Computed values

formula; space group; functional; result
Cr2Br7Cl; Cm; r²SCAN+rVV10; volume of the unit cell (20 atoms) 550.4 Å³
monoclinic VIrO₃; No. 6; r²SCAN+U; "volume of the unit cell (Z = 14) 745.5 Å³; volume per atom 10.65 Å³"